1. F6Hg3SiTe2 [P-3m1], spin-paired calculation: r2SCAN density 6.88 g/cc, cohesive energy 3.34 eV atom⁻¹